Calculated properties

Q: What does r2SCAN give for HoCoSi (Pnma)?
A: The plasma frequency is 2.22 eV, the RMS Fermi velocity is 2.11 ×10⁵ m/s, the ρλ is 22.6 ×10⁻¹⁶ Ω m², the lowest plasma frequency ωp is 1.91 eV, the highest plasma frequency ωp in any direction is 2.53 eV and the product of resistivity and electron mean free path along the most favourable axis is 18.2 ×10⁻¹⁶ Ω m².

Q: What does r2SCAN give for Ni6Zn5Si (Immm)?
A: The plasma frequency is 5.33 eV, the RMS Fermi velocity is 5.82 ×10⁵ m/s, the ρλ is 11.3 ×10⁻¹⁶ Ω m², the lowest plasma frequency ωp is 4.43 eV, the highest plasma frequency ωp in any direction is 6.37 eV and the product of resistivity and electron mean free path along the most favourable axis is 8.10 ×10⁻¹⁶ Ω m².

Q: What does r2SCAN give for RhBe (Pm-3m)?
A: The plasma frequency is 8.86 eV, the RMS Fermi velocity is 7.15 ×10⁵ m/s and the ρλ is 5.47 ×10⁻¹⁶ Ω m².

Q: What does r²SCAN+rVV10 give for K5Pb2S5 (C2/m)?
A: The plasma frequency is 0.90 eV, the RMS Fermi velocity is 2.26 ×10⁵ m/s, the ρλ is 145 ×10⁻¹⁶ Ω m², the lowest plasma frequency ωp is 0.23 eV, the highest plasma frequency ωp in any direction is 1.49 eV and the product of resistivity and electron mean free path along the most favourable axis is 56.4 ×10⁻¹⁶ Ω m².

Task: estimate the r2SCAN result for NiPd5Al2 (Pbam).
Answer: plasma frequency 3.69 eV, RMS Fermi velocity 3.98 ×10⁵ m/s, ρλ 17.6 ×10⁻¹⁶ Ω m², lowest plasma frequency ωp 3.57 eV, highest plasma frequency ωp in any direction 3.89 eV and product of resistivity and electron mean free path along the most favourable axis 17.4 ×10⁻¹⁶ Ω m²

Task: estimate the r2SCAN result for Sc3Ni2Si4 (C2/m).
Answer: plasma frequency 2.98 eV, RMS Fermi velocity 3.73 ×10⁵ m/s, ρλ 21.8 ×10⁻¹⁶ Ω m², lowest plasma frequency ωp 2.08 eV, highest plasma frequency ωp in any direction 3.40 eV and product of resistivity and electron mean free path along the most favourable axis 16.9 ×10⁻¹⁶ Ω m²

Task: estimate the r2SCAN result for SrMgPdGa (R3m).
Answer: plasma frequency 4.49 eV, RMS Fermi velocity 6.67 ×10⁵ m/s, ρλ 17.9 ×10⁻¹⁶ Ω m², lowest plasma frequency ωp 2.43 eV, highest plasma frequency ωp in any direction 5.23 eV and product of resistivity and electron mean free path along the most favourable axis 13.9 ×10⁻¹⁶ Ω m²

Task: estimate the r2SCAN result for CrNpOS2 (C2/m).
Answer: plasma frequency 0.20 eV, RMS Fermi velocity 1.24 ×10⁵ m/s, lowest plasma frequency ωp 0.13 eV, highest plasma frequency ωp in any direction 0.25 eV and spin polarization of the current 100 %

Task: estimate the r2SCAN result for La4PdSi3 (Pmm2).
Answer: plasma frequency 2.19 eV, RMS Fermi velocity 2.80 ×10⁵ m/s, ρλ 31.1 ×10⁻¹⁶ Ω m², lowest plasma frequency ωp 1.38 eV, highest plasma frequency ωp in any direction 2.98 eV and product of resistivity and electron mean free path along the most favourable axis 18.4 ×10⁻¹⁶ Ω m²

Task: estimate the r2SCAN result for VFeNiRu (Pmmm).
Answer: plasma frequency 4.93 eV, RMS Fermi velocity 4.16 ×10⁵ m/s, ρλ 9.05 ×10⁻¹⁶ Ω m², lowest plasma frequency ωp 4.64 eV, highest plasma frequency ωp in any direction 5.43 eV and product of resistivity and electron mean free path along the most favourable axis 6.88 ×10⁻¹⁶ Ω m²

Q: What does r2SCAN give for Sr2Pt7AlP3 (I-4m2)?
A: The plasma frequency is 2.40 eV, the RMS Fermi velocity is 3.50 ×10⁵ m/s, the ρλ is 31.7 ×10⁻¹⁶ Ω m², the lowest plasma frequency ωp is 0.73 eV, the highest plasma frequency ωp in any direction is 2.89 eV and the product of resistivity and electron mean free path along the most favourable axis is 22.1 ×10⁻¹⁶ Ω m².

Q: What does r2SCAN give for BaPdSi (P213)?
A: The plasma frequency is 2.26 eV, the RMS Fermi velocity is 4.77 ×10⁵ m/s and the ρλ is 46.1 ×10⁻¹⁶ Ω m².

Task: estimate the r2SCAN result for NdNiGa2 (Cmmm).
Answer: plasma frequency 4.44 eV, RMS Fermi velocity 5.04 ×10⁵ m/s, ρλ 13.0 ×10⁻¹⁶ Ω m², lowest plasma frequency ωp 2.25 eV, highest plasma frequency ωp in any direction 5.34 eV and product of resistivity and electron mean free path along the most favourable axis 8.77 ×10⁻¹⁶ Ω m²

Q: What does r2SCAN give for Co2Ni3Cu (P4/mmm)?
A: The plasma frequency is 6.77 eV, the RMS Fermi velocity is 5.18 ×10⁵ m/s, the ρλ is 6.88 ×10⁻¹⁶ Ω m², the lowest plasma frequency ωp is 6.58 eV, the highest plasma frequency ωp in any direction is 6.86 eV and the product of resistivity and electron mean free path along the most favourable axis is 6.20 ×10⁻¹⁶ Ω m².

Q: What does r2SCAN give for Y4CoAu3 (P4/mmm)?
A: The plasma frequency is 4.63 eV, the RMS Fermi velocity is 5.87 ×10⁵ m/s, the ρλ is 14.2 ×10⁻¹⁶ Ω m², the lowest plasma frequency ωp is 3.97 eV, the highest plasma frequency ωp in any direction is 4.93 eV and the product of resistivity and electron mean free path along the most favourable axis is 12.4 ×10⁻¹⁶ Ω m².

Q: What does r²SCAN+rVV10 give for Ba2Pt (P-3m1)?
A: The plasma frequency is 2.60 eV, the RMS Fermi velocity is 5.00 ×10⁵ m/s, the ρλ is 37.4 ×10⁻¹⁶ Ω m², the lowest plasma frequency ωp is 2.45 eV, the highest plasma frequency ωp in any direction is 2.67 eV and the product of resistivity and electron mean free path along the most favourable axis is 37.3 ×10⁻¹⁶ Ω m².

Q: What does r2SCAN give for UGa3 (Pm-3m)?
A: The plasma frequency is 5.16 eV, the RMS Fermi velocity is 6.80 ×10⁵ m/s and the ρλ is 13.5 ×10⁻¹⁶ Ω m².

Q: What does r2SCAN give for MnCo5Zn2 (I4/mmm)?
A: The plasma frequency is 3.60 eV, the RMS Fermi velocity is 3.60 ×10⁵ m/s, the ρλ is 14.9 ×10⁻¹⁶ Ω m², the lowest plasma frequency ωp is 2.36 eV, the highest plasma frequency ωp in any direction is 4.08 eV and the product of resistivity and electron mean free path along the most favourable axis is 11.5 ×10⁻¹⁶ Ω m².

Task: estimate the r2SCAN result for U2Ru2Sn (P4/mbm).
Answer: plasma frequency 2.73 eV, RMS Fermi velocity 2.47 ×10⁵ m/s, ρλ 20.0 ×10⁻¹⁶ Ω m², lowest plasma frequency ωp 2.59 eV, highest plasma frequency ωp in any direction 2.99 eV and product of resistivity and electron mean free path along the most favourable axis 14.3 ×10⁻¹⁶ Ω m²

Task: estimate the r2SCAN result for MgHfIn (P63/mmc).
Answer: plasma frequency 3.21 eV, RMS Fermi velocity 5.26 ×10⁵ m/s, ρλ 27.0 ×10⁻¹⁶ Ω m², lowest plasma frequency ωp 2.15 eV, highest plasma frequency ωp in any direction 4.66 eV and product of resistivity and electron mean free path along the most favourable axis 13.9 ×10⁻¹⁶ Ω m²

Q: What does r2SCAN give for CeCuAl3 (I4mm)?
A: The plasma frequency is 3.04 eV, the RMS Fermi velocity is 4.41 ×10⁵ m/s, the ρλ is 24.4 ×10⁻¹⁶ Ω m², the lowest plasma frequency ωp is 2.76 eV, the highest plasma frequency ωp in any direction is 3.16 eV and the product of resistivity and electron mean free path along the most favourable axis is 22.3 ×10⁻¹⁶ Ω m².

Task: estimate the r2SCAN result for Mg4Pd2Ag (R-3m).
Answer: plasma frequency 6.26 eV, RMS Fermi velocity 8.73 ×10⁵ m/s, ρλ 11.4 ×10⁻¹⁶ Ω m², lowest plasma frequency ωp 5.95 eV, highest plasma frequency ωp in any direction 6.41 eV and product of resistivity and electron mean free path along the most favourable axis 11.1 ×10⁻¹⁶ Ω m²

Q: What does r2SCAN give for La2Mg3Al (R-3m)?
A: The plasma frequency is 3.77 eV, the RMS Fermi velocity is 4.71 ×10⁵ m/s, the ρλ is 17.5 ×10⁻¹⁶ Ω m², the lowest plasma frequency ωp is 3.29 eV, the highest plasma frequency ωp in any direction is 4.59 eV and the product of resistivity and electron mean free path along the most favourable axis is 12.4 ×10⁻¹⁶ Ω m².

Task: estimate the r2SCAN result for KCeCu2P2 (P-3m1).
Answer: plasma frequency 0.93 eV, RMS Fermi velocity 1.56 ×10⁵ m/s, ρλ 121 ×10⁻¹⁶ Ω m², lowest plasma frequency ωp 0.08 eV, highest plasma frequency ωp in any direction 1.13 eV and product of resistivity and electron mean free path along the most favourable axis 80.7 ×10⁻¹⁶ Ω m²

Q: What does r2SCAN give for Y3ScPt12 (P4/mmm)?
A: The plasma frequency is 4.27 eV, the RMS Fermi velocity is 3.95 ×10⁵ m/s, the ρλ is 12.3 ×10⁻¹⁶ Ω m², the lowest plasma frequency ωp is 3.76 eV, the highest plasma frequency ωp in any direction is 4.51 eV and the product of resistivity and electron mean free path along the most favourable axis is 11.1 ×10⁻¹⁶ Ω m².

Q: What does r2SCAN give for Sc2AgGa9 (P4/mmm)?
A: The plasma frequency is 5.57 eV, the RMS Fermi velocity is 7.46 ×10⁵ m/s, the ρλ is 12.7 ×10⁻¹⁶ Ω m², the lowest plasma frequency ωp is 5.08 eV, the highest plasma frequency ωp in any direction is 5.80 eV and the product of resistivity and electron mean free path along the most favourable axis is 12.1 ×10⁻¹⁶ Ω m².

Q: What does r2SCAN give for Ta2CoAs (Amm2)?
A: The plasma frequency is 2.82 eV, the RMS Fermi velocity is 2.98 ×10⁵ m/s, the ρλ is 19.7 ×10⁻¹⁶ Ω m², the lowest plasma frequency ωp is 2.35 eV, the highest plasma frequency ωp in any direction is 3.47 eV and the product of resistivity and electron mean free path along the most favourable axis is 13.3 ×10⁻¹⁶ Ω m².

Q: What does r2SCAN give for Sc2TaNbC4 (P2/m)?
A: The plasma frequency is 3.33 eV, the RMS Fermi velocity is 6.25 ×10⁵ m/s, the ρλ is 28.7 ×10⁻¹⁶ Ω m², the lowest plasma frequency ωp is 3.20 eV, the highest plasma frequency ωp in any direction is 3.46 eV and the product of resistivity and electron mean free path along the most favourable axis is 25.4 ×10⁻¹⁶ Ω m².

Task: estimate the r2SCAN result for TiNi4P2 (P42/mnm).
Answer: plasma frequency 3.03 eV, RMS Fermi velocity 2.41 ×10⁵ m/s, ρλ 14.1 ×10⁻¹⁶ Ω m², lowest plasma frequency ωp 2.82 eV, highest plasma frequency ωp in any direction 3.41 eV and product of resistivity and electron mean free path along the most favourable axis 11.3 ×10⁻¹⁶ Ω m²

Q: What does r2SCAN give for TaMn2Pd9 (P4/mmm)?
A: The plasma frequency is 3.63 eV, the RMS Fermi velocity is 3.82 ×10⁵ m/s, the ρλ is 16.4 ×10⁻¹⁶ Ω m², the lowest plasma frequency ωp is 2.15 eV, the highest plasma frequency ωp in any direction is 4.18 eV and the product of resistivity and electron mean free path along the most favourable axis is 13.0 ×10⁻¹⁶ Ω m².

Q: What does r2SCAN give for NbVAs (Pnma)?
A: The plasma frequency is 3.75 eV, the RMS Fermi velocity is 3.68 ×10⁵ m/s, the ρλ is 13.6 ×10⁻¹⁶ Ω m², the lowest plasma frequency ωp is 3.52 eV, the highest plasma frequency ωp in any direction is 4.15 eV and the product of resistivity and electron mean free path along the most favourable axis is 11.2 ×10⁻¹⁶ Ω m².

Task: estimate the r2SCAN result for ScHf3S6 (C2/m).
Answer: plasma frequency 4.02 eV, RMS Fermi velocity 5.12 ×10⁵ m/s, ρλ 16.6 ×10⁻¹⁶ Ω m², lowest plasma frequency ωp 3.37 eV, highest plasma frequency ωp in any direction 4.36 eV and product of resistivity and electron mean free path along the most favourable axis 14.6 ×10⁻¹⁶ Ω m²